Compound & Symmetry & Theory & Result \\
\hline
KMn2O4 & #2 & r2SCAN+U & cell volume (Z = 1) 94.57 Å³ \\
β-gallium(II) sulfide & #194 & PBE+D3(BJ) & cell volume 171.6 Å³; number of formula units Z 4 \\
CdAu3 & #221 & LAK & unit cell volume 79.06 Å³; number of atoms in the cell 4; volume per atom 19.76 Å³ \\
Zr2WGe2Si4 & #21 & DFT-r2SCAN & volume of the conventional unit cell 285.9 Å³; number of formula units Z 2 \\